Calculated properties

HSE06+D3 run on AlBrO (space group No. 29) finished: total magnetization per formula unit = 0.00 μB